Computed values

1. Bi2PbMg2 [#164]: r2SCAN+rVV10 unit cell volume 153.7 Å³, number of formula units Z 1
2. Hf7ScO16 [#225]: DFT-r2SCAN volume of the unit cell 1037 Å³, number of atoms in the cell 96
3. rock-salt YN [Fm-3m]: DFT-PBEsol unit cell volume 114.4 Å³, number of formula units Z 4
4. BiUTe [#129]: DFT-PBEsol cell volume 168.8 Å³, number of atoms in the cell 6, volume per atom 28.14 Å³
5. AgHf [#129]: DFT-PBEsol volume of the unit cell (Z = 2) 75.32 Å³
6. MoTiN [#109]: MACE-MPA-0 (machine-learned potential) unit-cell volume 145.9 Å³, number of formula units Z 4, volume per atom 12.15 Å³
7. Ga2AlN3 [P3m1]: TPSS cell volume (Z = 1) 67.55 Å³
8. chalcopyrite SnMgSb2: r2SCAN+rVV10 volume of the unit cell 549.0 Å³, number of atoms in the cell 16
9. GaSb3N4 [P-43m]: AM05 cell volume V (Z = 1) 131.1 Å³
10. Hg4NaSbTe3 [#146]: r2SCAN+rVV10 volume of the unit cell (hexagonal axes) 860.8 Å³, number of atoms in the cell 27, volume per atom 31.88 Å³
11. MgNaSb [#129]: optB88-vdW cell volume V (6 atoms) 165.6 Å³
12. V3YO6 [#12]: r2SCANh cell volume V 237.4 Å³, number of formula units Z 2
13. Ir2Ru4CrTi [#65]: DFT-HSE06 volume of the conventional unit cell (16 atoms) 215.2 Å³
14. AlNiZr [#194]: EAM (force field) unit-cell volume 99.93 Å³, number of formula units Z 2
15. SnO2 [Fd-3m]: DFT-r2SCAN cell volume 690.8 Å³, number of formula units Z 8, volume per atom 28.79 Å³
16. TlSbO3 [R-3]: DFT (LDA) (remark: doubtful: it relaxed to a cell whose proportions differ from the given one's by over 8%) unit cell volume (hexagonal axes, 30 atoms) 499.9 Å³, volume per atom 16.66 Å³
17. aluminum monoselenide (AlSe) [#71]: DFT-PBEsol conventional cell volume 78.80 Å³, number of atoms in the cell 4
18. Ac4Se2TeSH4 [#12]: DFT-PBEsol volume of the unit cell 517.7 Å³, number of atoms in the cell 24
19. NbGaO2 [#11]: DFT-r2SCAN conventional cell volume (Z = 18) 1076 Å³
20. Ga2S3 [R-3c]: DFT-r2SCAN unit cell volume (hexagonal axes, 30 atoms) 545.4 Å³
21. cadmium orthoborate (Cd3(BO3)2) [#2]: DFT-r2SCAN cell volume V (22 atoms) 269.1 Å³
22. Sn2Ga4Sr3 [#12]: DFT-r2SCAN unit cell volume 498.6 Å³, number of atoms in the cell 18
23. rock-salt sodium fluoride [#225]: DFT-PBE cell volume V 103.6 Å³, number of atoms in the cell 8, volume per atom 12.95 Å³
24. Al2Au2MgBa [#164]: HISS+SOC volume of the unit cell 138.6 Å³, number of atoms in the cell 6
25. AlLu2LaO6 [#31]: SevenNet-0 (machine-learned potential) cell volume 264.5 Å³, number of formula units Z 2
26. Li2O [Pn-3m]: DFT-PBE volume of the unit cell (6 atoms) 72.66 Å³
27. Ge4S2TeSe [#6]: optB86b-vdW cell volume V 187.2 Å³, number of formula units Z 1
28. Sn2Hf3 [#127]: optB86b-vdW unit cell volume (Z = 2) 218.1 Å³
29. NaH2I [P21/m]: PBEsol+D3 conventional cell volume 173.8 Å³, number of formula units Z 2, volume per atom 21.72 Å³
30. NiAs-type platinum monobismuthide: DFT-r2SCAN conventional cell volume 92.08 Å³, number of atoms in the cell 4
31. La4Sr3O9 [#146]: BEEF-vdW cell volume V (hexagonal axes) 919.1 Å³, number of atoms in the cell 48
32. barium dititanate (BaTi2O5) [#62]: r2SCAN+U volume of the conventional unit cell 441.9 Å³, number of atoms in the cell 32